DFT results

BaNi2(PO4)2 (space group R-3, rhombohedral) was studied in r²SCAN+U, where its energy above hull equals 0.0 meV/atom and its density equals 4.73 g/cm³.
Sr6Al7O16 (space group I-43d, cubic) was studied in r2SCAN, where its states at the Fermi level equals 0.081 per eV per atom.
Within r²SCAN+rVV10 with HSE06 band edges, O on Cl's site in Mg2BrCl3 (space group R-3m) is found to have an emission width at 300 K (electron capture at charge 0) of 0.65 eV.
Within r2SCAN, a scandium atom occupying an yttrium lattice site (Sc_Y) (14-fold site) in MgY4Zn2Al (space group R-3m, rhombohedral) (1/16 substitution) is found to have a substitution energy of 0.19 eV.
HgIn4P4S (space group R3m, rhombohedral) was studied in strained cells' stresses (r²SCAN+rVV10), where its longitudinal modulus, as AMSET was given it equals 108 GPa.
CuAlCr4Se8 (space group F-43m) was studied in r²SCAN and HSE06, where its static permittivity equals 11.2.
Within RPBE, Dy2O3 (space group Ia-3) is found to have an energy of formation of -3.40 eV per atom. Measurements on Dy2O3 (Ia-3) find a formation enthalpy of -446.8 kcal/mol (body-centred cubic, 298.15 K).
Within r²SCAN with spin–orbit coupling, holes in Hg2GeSiAs4 (space group I-4) (remark: The undoped crystal's own electrons and holes change the coefficient by 10 μV/K or more up to 10¹⁹ per cm³ at 300 K, up to 10¹⁹ at 600 K and up to 10²⁰ at 900 K, and the second set's often at heavier doping and lower temperature too. Those values, of which some even have their sign reversed, hang on the gap, and on giving electrons and holes the same relaxation time. r2SCAN usually makes a gap too narrow) is found to have a highest power factor over relaxation time (with a coefficient of at least 100 microvolt per K, 300 K) of 5.8 ×10¹⁰ W/(m K² s) and a highest power factor over relaxation time (with a coefficient of at least 100 microvolt per K, 600 K) of 27 ×10¹⁰ W/(m K² s).
Within r2SCAN, Ni2Ir (space group Cmcm, orthorhombic) is found to have an interband ε2 (3 eV) of 18 and an interband ε2 (5 eV) of 4.9.
CaMg3Sn2 (space group C2/m, monoclinic) was studied in r2SCAN, where its mean Bader charge (Ca) equals 1.41 e, its mean Bader charge (Mg) equals 1.41 e and its mean Bader charge (Sn) equals -2.83 e.
CaBiGa2O6 (space group R3, rhombohedral) was studied in r²SCAN shifted to the HSE06 gap, where its refractive index at long wavelengths equals 2.42, its electronic permittivity equals 5.83, its refractive index at 589 nm equals 2.62, its birefringence at long wavelengths equals 0.031, its birefringence at 589 nm equals 0.917 and its onset of direct absorption at 1 per μm equals 1.39 eV.
Within PBEsol+DMFT, Heusler Co2FeSi (under +3.6% shear between [001] and [110]) is found to have a largest lasting moment of a d shell in the paramagnet of 2.474 μB and a largest instantaneous moment of a d shell of 2.690 μB.